At the PW91 level, cubic ordered Mg2Sn0.75Ge0.25 (space group Pm-3m) (remark: doubtful: it includes the strain energy of another functional's geometry) shows an energy of mixing ΔE_mix (reference states: Mg2Ge and Mg2Sn, both in space group Fm-3m) of 11.43 meV per atom.

At the PW91 level, tetragonal ordered Mg2Sn0.5Ge0.5 (space group P4/mmm) (remark: doubtful: it includes the strain energy of another functional's geometry) shows an energy of mixing ΔE_mix (reference states: Mg2Ge and Mg2Sn, both in space group Fm-3m) of 15.50 meV per atom.